Compound & Space group & Case & observed & Theory & Remark & Result \\
\hline
Ba$_4$BiAsO$_8$ & Cmmm & +1.5% uniaxial strain along [100], other dimensions held & - & MACE-MPA-0 (machine-learned potential) & - & lowest optical phonon at the zone centre (negative if imaginary) -56.90 cm⁻¹ \\
Ba2NiPtRu2Ge4 & P-4m2 & +2.25% biaxial strain in the (001) plane & - & r²SCAN & - & lattice constant a 4.224 Å; lattice constant c 12.05 Å; density 7.888 g/cm³; mean distance to the nearest neighbour 2.645 Å; shortest distance from Pt to its first shell of neighbours 2.467 Å; longest distance from Pt to its first shell of neighbours 2.467 Å \\
K2CuNbSe4 & Fddd & at 300 K & - & r²SCAN+rVV10 & - & median speed (heat carriers along the best direction) 1.6 km/s; median lifetime (heat carriers along the best direction) 2.4 ps \\
BaCaZn$_2$In$_2$ intermetallic & P$\bar{3}$m1 & - & - & r²SCAN & - & formation energy -0.47 eV per atom \\
CdHgZn$_2$Te$_2$Se$_2$ & P1 & - & - & HSE06 & - & calculated band gap 1.24 eV \\
Ra2ScO3Cl & P4/nmm & - & - & r²SCAN & - & energy above hull 0.0 meV/atom; cohesive energy 5.59 eV/atom; density 6.89 g/cm³; formation energy with spin-orbit coupling -3.190 eV/atom \\
Fm-3m ScS(100) on F-43m ZnS(110) & - & - & - & r²SCAN+rVV10 & this method failed a lab check: work of separation & work of separation 0.748 J/m² \\
Ga$_{0.4375}$In$_{0.5625}$P/Al$_{0.625}$In$_{0.375}$P heterostructure grown on GaAs(001) & - & - & - & HSE06 with spin–orbit coupling & - & electron barrier from the first layer into the second -0.047 eV; hole barrier from the first layer into the second 0.353 eV; calculated first layer's gap 1.835 eV; calculated second layer's gap 2.141 eV \\
MgSb$_2$F$_{12}$ & P$\bar{1}$ & hole-type charge carriers & - & HSE06 with spin–orbit coupling & The holes are so heavy that they may hop rather than move in bands, which the calculation assumes & highest power factor over relaxation time (300 K) 5.9 ×10¹⁰ W/(m K² s); highest power factor over relaxation time (600 K) 7.6 ×10¹⁰ W/(m K² s); highest power factor over relaxation time (900 K) 7.2 ×10¹⁰ W/(m K² s) \\
trigonal CaO$_2$H$_2$(0001) on rhombohedral GeSb$_2$Te$_4$(0001) & - & - & - & r²SCAN+rVV10 with HSE06 band edges & - & valence offset (film less substrate) -1.46 eV; conduction offset (film less substrate) 4.45 eV \\
Gd2S3-type Y$_2$O$_3$ & - & -2% uniaxial strain along [010] & - & r²SCAN & - & energy relative to the unstrained cell 5.290 meV/atom; uniaxial stress, positive in tension -6.433 GPa \\
Sn(100) on SiO2(100) (rutile structure) & - & - & Sn on SiO2: work of adhesion = 0.198 J/m² (1423 K, liquid metal, no Ti added, contact angle) & r²SCAN+rVV10 & this method failed a lab check: a work of adhesion's change between two substrates & work of separation 0.270 J/m²; work of adhesion (at most twice the metal's surface energy) 0.265 J/m²; contact angle 124 degrees \\
anatase (TiO$_2$) & - & N atom occupying an O lattice site paired with a N atom occupying an O lattice site (NO–NO) & - & HSE06 & N_O–N_O(+8) has rearranged away from the named sites; N_O–N_O(+8) may not be converged; a level of N_O–N_O may be missing & net spin moment (charge +8) 0 μB \\
Fe6NiPtN2 & P4/mmm & P4/mmm order with 67% unlike pairs & - & BEEF-vdW & - & net magnetic moment 1.63 μB per atom \\
NaI3O8 & P-4 & - & - & r²SCAN & - & volume 16.0 Å³ per atom \\
MnRuSn4 & I4/mcm & - & - & r²SCAN & - & net magnetic moment 0.00 μB per atom \\